We ran r2SCAN+rVV10 on PtNi2Fe in P4_2/mmc and found that its net magnetic moment is 5.3 μB/formula unit.
When Pd2BaGeAs in I4/mmm is calculated with r2SCAN, the net moment per formula unit is 0.00 μB.
When In2Sb2Te3Se2 in R-3m is calculated with r2SCAN+rVV10, the M_tot per f.u. is 0.00 μB.
When Ta4C3 in R3m is calculated with r2SCAN+rVV10, the magnetic moment is 0.00 μB per formula unit.
When Mn4RbSe8 in R-3m is calculated with r2SCAN (remark: the magnetic order is undecided), the magnetic moment is 13.0 μB per formula unit.
We ran r2SCAN on orthorhombic perovskite yttrium scandate and found that its magnetic moment is 0.00 μB/formula unit.
We ran r2SCAN on PtNiFe2 in P4/mmm and found that its total magnetic moment per formula unit is 7.11 μB.
When FePbO3 in Pm-3m is calculated with LDA, the magnetic moment is 3.42 μB per formula unit.